Simulation summary

formula & space group & theory & result \\
\hline
trirutile CuTa$_2$O$_6$ & - & PBEsol & volume of the unit cell (18 atoms) 204.3 Å³; volume per atom 11.35 Å³ \\
tetragonal YCuGa$_5$ & P4/mmm, tetragonal & LDA & volume of the unit cell 118.8 Å³; number of atoms in the cell 7; volume per atom 16.97 Å³ \\